Simulation summary

When rock-salt ScS [Fm-3m] is calculated with r²SCAN, the DOS near EF (about ±0.2 eV) is 0.514 states/eV per atom, the ⟨vF⟩ is 7.509 10⁵ m/s, the direction-averaged ωp is 6.694 eV and the directionally averaged resistivity–mean free path product is 8.658 10⁻¹⁶ Ω m². We ran PW91 on C2MoTa [P-3m1, #164] (in the unit cell of MoVC2) and found that its DOS near EF (about ±0.2 eV) is 0.515 states/eV per atom and its ⟨vF⟩ is 4.230 10⁵ m/s. When AuMgSn [P63mc, #186] (in the unit cell of YAuSn) is calculated with PBE, the DOS near EF (about ±0.2 eV) is 0.489 states/eV per atom. We ran PBEsol on WTiGe2Si2 [P4mm] and found that its DOS near EF (about ±0.2 eV) is 0.335 states/eV per atom, its Voigt–Reuss–Hill shear modulus is 133.0 GPa, its VRH Young's modulus is 316.2 GPa, its stiffness matrix element C11 is 274.4 GPa, its stiffness matrix element C12 is 140.6 GPa and its stiffness matrix element C13 is 86.92 GPa.